| formula | space group | system | method | remark | result |
|---|---|---|---|---|---|
| Li₂Pd₃Al | #164 | - | r²SCAN | - | worst-axis ρ0λ 19.3 ×10⁻¹⁶ Ω m² |
| Na6O(PO4)Cl | F-43m | - | r²SCAN | - | theoretical bandgap energy 3.06 eV |
| Ni5AgGa4 | P4/mmm | - | r²SCAN | - | mean net atomic charge of Ni from Bader analysis -0.27 e; mean net atomic charge of Ag from Bader analysis -0.09 e; mean net atomic charge of Ga from Bader analysis 0.35 e |
| MoPtTe₄ | #187 | - | LDA | - | electronic density of states near the Fermi level (within about 0.2 eV) 0.476 states/eV per atom |
| WCo₃ | #139 | - | r²SCAN | - | shortest Co–Co distance 2.53 Å; dNN(W–Co) 2.53 Å |
| Ta2Ni9Ir | P-1 | - | r²SCAN | - | worst-axis ρ0λ 16.2 ×10⁻¹⁶ Ω m² |
| MgZn5S4Se2 | P3m1 | at 3 GPa | HSE | - | average electron effective mass 0.19 m0 |
| Ba₄AgAuO₆ | #63 | V_Ba, 8e Wyckoff site, (x, y, z) = (0.35, 0, 0) | HSE | further charges may be stable | (-1/-2) CTL above the VBM 0.43 eV; (-1/-2) CTL below the CBM 2.63 eV |